Computed values

Calculations on PbCdS2 (space group Cm) with rev-vdW-DF2 yield a volume of the conventional unit cell (Z = 2) of 190.7 Å³ and a volume per atom of 23.84 Å³. With HSE, we obtain for CsTaS4 (space group P-1) a cell volume of 421.0 Å³ and a number of formula units Z of 2. Calculations on silver iron disulfide (space group Pmc2_1, orthorhombic) with r²SCAN+rVV10 yield a unit cell volume (Z = 2) of 163.5 Å³ and a volume per atom of 20.44 Å³. Calculations on Mg2(SO4)(TeO3) (space group P1, triclinic) with r²SCAN yield a unit cell volume (Z = 1) of 151.5 Å³. With PBE+D3, we obtain for rock-salt AgF (space group Fm-3m) a volume of the conventional unit cell of 124.9 Å³ and a number of formula units Z of 4. Calculations on ordered Ti0.5Zr0.5Cu (space group P4mm, tetragonal) with GGA-PBEsol yield a conventional cell volume of 61.33 Å³ and a number of atoms in the cell of 4. With CHGNet 0.3.0 (machine-learned potential), we obtain for NbWTi2O8 (niobium tungsten titanium oxide) (space group Immm, orthorhombic) a volume of the unit cell of 278.1 Å³ and a number of atoms in the cell of 24. Calculations on Ca4Sb2Te (space group I-42d, tetragonal) with r²SCAN yield a unit cell volume (Z = 4) of 852.6 Å³. With r²SCAN, we obtain for Co3Si (space group Fm-3m) a unit-cell volume of 170.2 Å³ and a number of atoms in the cell of 16. With GGA-PBE, we obtain for MnFeCo6 (space group P4/mmm) a conventional cell volume (8 atoms) of 88.80 Å³. Calculations on FeGe3 (space group P-1) with r²SCAN yield a unit cell volume of 126.8 Å³ and a number of atoms in the cell of 8. With r²SCAN, we obtain for RbDyO2 (space group R-3m) a unit cell volume (hexagonal axes, 12 atoms) of 204.7 Å³.